Computed values

1. Ba₃InAlSi₂ in Imm2: DFT-r2SCAN real permittivity ε′ at 633 nm 8.2, optical dielectric constant (imaginary part, 633 nm) 13
2. Rb₃CdH₅ in I4/mcm: DFT-r2SCAN energy above the ground-state hull 0.0 meV atom⁻¹, E_coh 1.91 eV/atom, ρ_calc 3.23 g/cm3
3. Al₄SnSiTe₂ in I4̄, at the lattice parameters of Al₄SnSiSe₂: DFT-r2SCAN directionally averaged hole effective mass (harmonic mean) 0.261 m_e
4. RbGaCl4 in Pnma, holes: r²SCAN with spin–orbit coupling (remark: The holes are so heavy that they may hop rather than move in bands, which the calculation assumes) thermopower at 900 K for a doping level of 1e+18 cm⁻³ 834 uV/K, thermopower at 900 K for a doping level of 1e+19 cm⁻³ 636 uV/K, thermopower at 900 K for a doping level of 1e+20 cm⁻³ 437 uV/K, thermopower at 900 K for a doping level of 1e+21 cm⁻³ 241 uV/K
5. Th₂IrBr₂ in R3̄m: r²SCAN+rVV10 reflectivity at 450 nm 25 %, reflectivity at 550 nm 22 %, reflectivity at 633 nm 22 %, reflectivity at 650 nm 23 %
6. BiSeAt in P3m1: DFT-r2SCAN r²SCAN energy gap without spin-orbit interaction 1.58 eV
7. Sm3NpN4 in P2/c: DFT-r2SCAN partial DOS of Sm 5d states at E_F per eV and Sm atom 0.35, partial DOS of Np 6d states at E_F per eV and Np atom 0.16, partial DOS of Np 5f states at E_F per eV and Np atom 0.78, partial DOS of N 2p states at E_F per eV and N atom 0.048
8. Li3DySb2 in P-3m1: DFT-r2SCAN shear modulus G 37.1 GPa, E-modulus 88.3 GPa, ν 0.19, ρ_calc 5.57 g/cm3, bulk modulus −V(∂P/∂V) 47.2 GPa, Ranganathan–Ostoja-Starzewski anisotropy index 0.81
9. Ta5Mn in P4/mmm: DFT-r2SCAN formation enthalpy 0.00 eV/atom
10. Sr₂ScAlS₅ in Cmc2₁, absolute temperature 600 K: DFT-r2SCAN κ_L along a in a single 100 nm grain 2.0 W/mK, κ_L along b in a single 100 nm grain 0.65 W/mK, phonon thermal conductivity in the c direction inside one 100 nm grain 0.73 W/mK
11. MgPd₅Ag₄ in P4/mmm, (110) surface plane, d_slab = 8.9 Å: r²SCAN+SOC E_vac − E_F 4.59 eV
12. Tl₂OsF₆ in P3̄m1: r²SCAN shifted to the HSE06 gap calculated absorption threshold measured from the band-gap energy 1.49 eV, direct absorption edge (α = 10 μm⁻¹) 5.41 eV, 589 nm absorption coefficient due to k-conserving transitions 0.00 per μm, η_max of an ideal 0.5 μm thick solar cell (direct transitions only) 1.8 %